Computed values

Q: What does r2SCAN give for SrAu2Sn2 [I4/mmm]?
A: The E_form is -0.55 eV per atom.

Task: estimate the r²SCAN with HSE06 band edges result for substitutional O on the P site (O_P) in ZnP4 [No. 92] (site 8b at 0.01 0.9 0.13, in the growth that favours it most) (remark: further charges may be stable).
Answer: defect formation energy at the valence band maximum (q = +1) 0.67 eV and defect formation energy at the valence band maximum (q = -1) 2.27 eV

Task: estimate the r2SCAN result for VCrRuGe [No. 216].
Answer: electron occupation of the 4s subshell per germanium atom 1.3, barycentre of the filled part of the Ge 4s band referenced to the Fermi energy -10.43 eV, electron occupation of the 4p subshell per germanium atom 3.0 and barycentre of the filled part of the Ge 4p band referenced to the Fermi energy -4.80 eV

Q: What does r2SCAN give for SmCu2Ga2 [No. 129]?
A: The density ρ is 8.04 g/cc, the energy relative to competing phases is 3 meV atom⁻¹ and the density of states at the Fermi level is 0.46 per eV per atom.